When H_i-H_i in β-Si3N4 is calculated with PBE0, the transition level above valence band (+2/0) is 1.77 eV and the transition level above valence band (0/-2) is 5.42 eV.
When Ir6CoNi (#12) (120° spiral magnetic order) is calculated with PBEsol, the density of states within about 0.4 eV of the Fermi level is 1.222 states/eV per atom.
We ran r2SCAN with spin–orbit coupling on positive charge carriers (holes) in LaMgB3O7 (#67) and found that its Seebeck coefficient at 600 K (doping 1e+18 per cm³) is 846 μV/K, its Seebeck coefficient at 600 K (doping 1e+19 per cm³) is 648 μV/K, its Seebeck coefficient at 600 K (doping 1e+20 per cm³) is 450 μV/K and its Seebeck coefficient at 600 K (doping 1e+21 per cm³) is 256 μV/K.
When La vacancy in La(CN2)F (Cmcm) is calculated with r2SCAN with HSE06 band edges (remark: further charges may be stable), the unpaired electrons (charge +1) is 0.00, the unpaired electrons (charge -1) is 0.00, the unpaired electrons (charge -2) is 1 and the unpaired electrons (charge -3) is 0.00.
We ran r2SCAN+U+rVV10 and PBEsol+U on V3WSe8 (#8) (remark: signs depend on the cell's orientation) and found that its piezoelectric stress coefficient (e31) is 0.06 C/m², its piezoelectric stress coefficient (e32) is 0.08 C/m², its piezoelectric stress coefficient (e33) is 0.82 C/m² and its piezoelectric stress coefficient (e35) is -0.08 C/m².
We ran r²SCAN on Y3Rh7P2 (#65) and found that its elastic constant (C11) is 247 GPa, its elastic constant (C12) is 150 GPa, its elastic constant (C13) is 120 GPa, its elastic constant (C22) is 250 GPa, its elastic constant (C23) is 130 GPa and its elastic constant (C33) is 223 GPa.
We ran r²SCAN on ordered Sn0.875Ge0.125O2 (#71) and found that its mean linear thermal expansion (1000 K) is 5.8 ppm/K and its mean linear thermal expansion (1300 K) is 5.9 ppm/K.
When LiPb2IrO6 (R3) is calculated with r²SCAN, the net moment is 0.1 μB per atom.
When AlTe (#225) (uniaxial strain ∥ [001]: -0.75%) is calculated with vdW-DF-C09, the lowest optical phonon at the zone centre (negative if imaginary) is 149.5 cm⁻¹.
When La5Ni2Ge (#140) is calculated with r²SCAN, the electrons per atom (filled shells, La 5d) is 2.3, the band centre from the Fermi level (filled shells, La 5d) is -1.65 eV, the electrons per atom (filled shells, La 4f) is 0.2, the band centre from the Fermi level (filled shells, La 4f) is -1.31 eV, the electrons per atom (filled shells, Ni 3d) is 8.8 and the band centre from the Fermi level (filled shells, Ni 3d) is -1.98 eV.
We ran r²SCAN on Sc3Ir4Zn (#123) (remark: metallic, and in good metals electrons carry most of the heat) and found that its bulk over shear modulus is 2.10, its longitudinal sound speed is 4.93 km/s, its transverse sound speed is 2.66 km/s, its mean sound speed is 2.97 km/s, its Debye temperature is 352 K and its minimum lattice thermal conductivity is 0.91 W/(m K).
When the K2SO4 (001)/hexagonal CdSe (10-10) heterojunction is calculated with r2SCAN+rVV10 with HSE06 band edges, the valence offset (film less substrate) is -2.05 eV and the conduction offset (film less substrate) is 4.08 eV.
When Zn3SnSe5 (C2221) is calculated with r2SCAN+rVV10, the density is 5.31 g/cm³, the energy above competing phases is 24 meV/atom and the cohesive energy is 3.12 eV/atom.
We ran r²SCAN on LiSiB (F-43m) and found that its bulk modulus is 121 GPa.
When SnGe5C2 (Cmm2) (at 2 GPa) is calculated with HSE06, the volume is 18 Å³ per atom.
We ran r2SCAN with HSE06 band edges on F_S in KCu4AsS4 (#4) (2a position (0.34, 0.44, 0.95), optimal growth conditions for forming this defect) and found that its formation energy with Fermi level at valence band top (charge +1) is 0.76 eV and its formation energy with Fermi level at valence band top (charge -1) is 2.88 eV.